Task: estimate the HSEsol result for Re3Si (rhenium silicide) (space group Fm-3m) (in the Ti3Si lattice) (remark: doubtful).
Answer: avg. Fermi velocity vF 4.081 10⁵ m/s

Task: estimate the r²SCAN+SOC result for intermetallic Sc2RuPd (space group P4/mmm) (in the Sc2RuNi lattice) (remark: doubtful).
Answer: avg. Fermi velocity vF 5.287 10⁵ m/s

Task: estimate the WC result for In2SbS (space group P4/mmm) (remark: doubtful).
Answer: avg. Fermi velocity vF 9.239 10⁵ m/s

Q: What does vdW-DF3-opt1 give for intermetallic Au3Cu (space group Pm-3m)?
A: The avg. Fermi velocity vF is 8.482 10⁵ m/s.

Q: What does DFT (LDA) give for intermetallic Au3Sn (space group Fm-3m) (remark: doubtful)?
A: The avg. Fermi velocity vF is 11.01 10⁵ m/s.

Q: What does DFT-r2SCAN give for intermetallic MoCu2 (space group P4/mmm) (remark: doubtful)?
A: The avg. Fermi velocity vF is 4.922 10⁵ m/s.

Q: What does r²SCAN-L give for VPt3 (space group Pm-3m) (+3% biaxial strain in the (001) plane) (remark: doubtful)?
A: The avg. Fermi velocity vF is 2.432 10⁵ m/s.